Calculated properties

rhombohedral BiAlF₆ (space group #148), negative charge carriers (e⁻) / r2SCAN + spin-orbit coupling (remark: The electrons are so heavy that they may hop rather than move in bands, which the calculation assumes) / Seebeck coefficient at 300 K (doping 1e+18 per cm³) -781 μV/K / Seebeck coefficient at 300 K (doping 1e+19 per cm³) -583 μV/K / Seebeck coefficient at 300 K (doping 1e+20 per cm³) -385 μV/K / Seebeck coefficient at 300 K (doping 1e+21 per cm³) -191 μV/K
orthorhombic RbLa₂CuSe₃S (space group #63) / r2SCAN+rVV10 / electron mass (along a) 0.37 m_e / electron mass (along b) 0.84 m_e / electron mass (along c) 1.8 m_e
Ba3AlO5 (space group I4/mcm) / r²SCAN / net magnetic moment 0.11 μB per atom
VFe3Si2 (space group C2/m) / r²SCAN / formation energy -0.33 eV per atom
Zr5O2N5 (space group C2/m) / anisotropic Eliashberg theory in r2SCAN / superconducting temperature by anisotropic Eliashberg theory in r2SCAN 0.8 K
CsCe2US8 (space group P-1) / r2SCAN+rVV10 / field gradient Vzz (Cs) -5.20 ×10²¹ V/m² / field gradient's asymmetry (Cs) 0.32 / quadrupole coupling size (Cs) 0.431 MHz / highest NQR line (Cs) 0.091 MHz
orthorhombic BaSrH₂Se (space group #63) / r²SCAN / r2SCAN gap without the coupling 2.94 eV
interface of β-Al₀.₂₅In₀.₅Ga₁.₂₅O₃ with β-Al₀.₅In₀.₂₅Ga₁.₂₅O₃ (substrate: β-Al₀.₂₅In₀.₅Ga₁.₂₅O₃(010)) / a dielectric-dependent hybrid + spin-orbit coupling / electron barrier from the first layer into the second 0.415 eV / calculated first layer's gap 4.54 eV / calculated second layer's gap 4.98 eV
orthorhombic Co₂Al₂SiGe (space group #74) / PBEsol+SOC / net magnetic moment 0.14 μB per atom
hexagonal SrCaGa₂Si₂ (space group #194) / r²SCAN / plasma frequency 3.84 eV / rms Fermi velocity 6.19 ×10⁵ m/s / resistivity times mean free path 21.2 ×10⁻¹⁶ Ω m² / lowest plasma frequency 2.90 eV / highest plasma frequency 4.24 eV / resistivity times mean free path along best axis 17.4 ×10⁻¹⁶ Ω m²
As2S2.625O0.375 (space group P21/c), random alloy / HSE / calculated band gap with spin-orbit coupling 2.91 eV
Ca2AuZn6 (space group P-3m1) / SevenNet-l3i5 (machine-learned potential) / formation energy -0.33 eV per atom
film of Cu₂O(110) [Pn3̄m] on InGaSb₂(001) [P4̄m2] [zincblende (100)] / r2SCAN+rVV10 / shortest distance across 2.21 Å
triclinic C₁₆H₁₇NO₂S (space group #2) / r2SCAN+rVV10 / nearest neighbours (H–N) 1.02 Å / nearest neighbours (C–H) 1.08 Å / nearest neighbours (C–C) 1.38 Å / nearest neighbours (O–S) 1.44 Å
hexagonal Zr₂NS (space group #194) / r²SCAN / elastic constant (C11) 286 GPa / elastic constant (C12) 105 GPa / elastic constant (C13) 125 GPa / elastic constant (C33) 318 GPa / elastic constant (C44) 130 GPa
chalcopyrite MgSiAs2 (space group I-42d) / GGA-PBEsol / lowest optical phonon at the zone centre (negative if imaginary) 71.01 cm⁻¹